Computed values

[r2SCAN+rVV10] gallium bismide (P4/nmm, #129): enthalpy of formation = 0.08 eV/atom
[r2SCAN] Sr2EuRuO6 (P21/c): u_rms(Ru) along a at 298 K = 0.058 Å, root mean square displacement (RMSD) of Ru along the crystallographic b axis at 298 K = 0.056 Å, root-mean-square displacement of ruthenium along the c axis at 298 K = 0.057 Å, u_rms(O) along a at 298 K = 0.092 Å, root mean square displacement (RMSD) of O along the crystallographic b axis at 298 K = 0.094 Å, root-mean-square displacement of oxygen along the c axis at 298 K = 0.092 Å
[PBEsol+DMFT] HfNb3Mo2N6 (P3m1, #156), O_N center (site 5 of 6), O doping level: 16.7%: long-time d-shell moment in the paramagnet (maximum over sites) = 0.236 μ_B, maximum short-time (τ = 0) d-shell moment = 1.835 μ_B
[r2SCAN+rVV10] F-43m TiPtGe(110) on F-43m BN(110): work of interfacial separation = 1.35 J m⁻², minimum interfacial distance = 2.04 Å, interfacial dipole shift = -0.831 eV
[SevenNet-0 (machine-learned potential)] Ca3AsFBr2 (P4/mmm, #123): polycrystalline shear modulus in the Voigt-Reuss-Hill approximation = 21.10 GPa, isotropic Young's modulus in the Voigt–Reuss–Hill (VRH) scheme = 53.50 GPa, single-crystal elastic constant C11 = 86.97 GPa, single-crystal elastic constant C12 = 16.57 GPa, single-crystal elastic constant C13 = 13.76 GPa, single-crystal elastic constant C33 = 83.83 GPa
[r2SCAN] PuSb4O12 (Im-3): density of states effective mass for electrons = 1.8 m_0, effective density of states at the conduction band edge at room temperature = 6.3e+19 per cm³, E(next same-spin CB) − E(lowest CB) = 0.02 eV, energy separation to the opposite-spin conduction band minimum = 0.00 eV, density of states effective mass of holes = 26 m_0, effective density of states for holes at room temperature = 3.4e+21 per cm³
[r2SCAN+U] LaCuMgFeO6 (Pc, #7): single-crystal elastic constant C44 = 59.0 GPa, single-crystal elastic constant C55 = 73.7 GPa, single-crystal elastic constant C66 = 47.7 GPa, single-crystal elastic constant C15 = -38.0 GPa, single-crystal elastic constant C25 = -14.1 GPa, single-crystal elastic constant C35 = -12.6 GPa
[r2SCAN+rVV10] chalcopyrite zinc tin antimonide: enthalpy of formation = -0.08 eV/atom
[r2SCAN] Hf2ZrPt2 (P4/mbm, #127): plasma energy ħω_p = 2.70 eV, rms electron group velocity at EF = 2.39 ×10⁵ m/s, figure of merit ρ0λ = 18.3 ×10⁻¹⁶ Ω m², lowest plasma frequency ωp = 2.31 eV, ħω_p (max) = 3.35 eV, ρλ product along the best axis = 12.5 ×10⁻¹⁶ Ω m²
[r2SCAN] Y2NbRu3 (Cmmm): DOS at EF = 0.29 per eV per atom
[r2SCAN] NiIr3Ga3 (Cmmm, #65): Ni 3d contribution to N(EF) in states per eV per Ni atom = 1.21, Ir 5d contribution to N(EF) in states per eV per Ir atom = 0.46, Ga 4s contribution to N(EF) in states per eV per Ga atom = 0.020, Ga 4p contribution to N(EF) in states per eV per Ga atom = 0.15
[r2SCAN+D3(BJ)] C4H7BrINS2 (Cc, #9), pressurized to 6 GPa: calculated band-gap energy = 2.60 eV
[r2SCAN+rVV10] CoBiS4 (C2/m, #12): D_calc = 5.481 g/cc, average nearest-neighbour interatomic distance = 2.344 Å, unit-cell parameter a = 11.00 Å, b-axis length = 3.560 Å, cell parameter along the c axis = 6.243 Å, lattice angle β of the conventional cell = 100.8 deg
[r2SCAN] GaSiSb (P-3m1, #164), cell parameters taken from GaGeSb: lowest zone-center optical phonon frequency (negative if imaginary) = 46.98 cm-1
[r2SCAN] BaHOBr (P63mc, #186): polycrystalline shear modulus in the Voigt-Reuss-Hill approximation = 10.24 GPa, isotropic Young's modulus in the Voigt–Reuss–Hill (VRH) scheme = 27.65 GPa, single-crystal elastic constant C11 = 51.41 GPa, single-crystal elastic constant C12 = 25.83 GPa, single-crystal elastic constant C13 = 16.29 GPa
[r2SCAN] β-lanthanum scandium borate(01-12) surface (R32, #155), outermost layer half a layer of O, subsurface ScB, half a layer of O and O, from the bulk band edges: surface electron affinity (EA) = 1.51 eV